Formula; Symmetry; System; Functional; Result
monoclinic ZrSe2Br2; C2/m; -1.2% isotropic strain within the (001) plane; r2SCAN+D3(BJ); lowest ω_opt(Γ) (< 0 if imaginary) 56.51 cm⁻¹
cubic Ni3Zn; Pm-3m; in the Ni3Al lattice; MACE-MPA-0 (machine-learned potential); lowest ω_opt(Γ) (< 0 if imaginary) 163.5 cm⁻¹
trigonal Hg6S5Te; P3m1; -; DFT (r2SCAN); lowest ω_opt(Γ) (< 0 if imaginary) 12.17 cm⁻¹
triclinic LaNiO4; P-1; -; PET-OMat-S (machine-learned potential); lowest ω_opt(Γ) (< 0 if imaginary) 93.33 cm⁻¹
orthorhombic Ga2AlAs3; C222_1; -; DFT (PBEsol); lowest ω_opt(Γ) (< 0 if imaginary) 70.55 cm⁻¹
rhombohedral Mg2CdZnO4; R3m; -; MACE-MPA-0 (machine-learned potential); lowest ω_opt(Γ) (< 0 if imaginary) 90.54 cm⁻¹
orthorhombic Sc2AgGa3; Pmm2; -; DFT (PBEsol); lowest ω_opt(Γ) (< 0 if imaginary) 79.42 cm⁻¹
monoclinic In2SnBi2; C2/m; +0.5% isotropic strain within the (100) plane; DFT (r2SCAN); lowest ω_opt(Γ) (< 0 if imaginary) 12.86 cm⁻¹
tetragonal Cu2HgI4; -; under uniaxial strain of +3% in the [001] direction, other dimensions fixed; DFT (r2SCAN); lowest ω_opt(Γ) (< 0 if imaginary) 36.43 cm⁻¹
rhombohedral PtNi2Si4; R-3m; 6 GPa; DFT (PBEsol); lowest ω_opt(Γ) (< 0 if imaginary) 79.96 cm⁻¹
triclinic C2BrNO; P-1; -; DFT (LDA); lowest ω_opt(Γ) (< 0 if imaginary) 37.94 cm⁻¹
rhombohedral LiAlS2; R-3m; -; r2SCAN+D4; "lowest ω_opt(Γ) (< 0 if imaginary) -162.2 cm⁻¹; ε∞ (isotropic average) 4.553; static refractive index n(0) averaged over directions 2.134; optical anisotropy Δn (ne − no) -0.275"